Computed values

r2SCAN run on Li14P2O3N6 [P-3] finished: shear modulus = 74.5 GPa, Young's modulus = 175 GPa, Poisson ratio = 0.17, density = 2.21 g/cm³, hydrostatic bulk modulus = 88.8 GPa, universal anisotropy index = 0.09
r2SCAN run on ZrRuIrGa [F-43m] finished: shear modulus = 106 GPa, Young's modulus = 275 GPa, Poisson ratio = 0.29, density = 12.2 g/cm³, hydrostatic bulk modulus = 222 GPa, universal anisotropy index = 0.00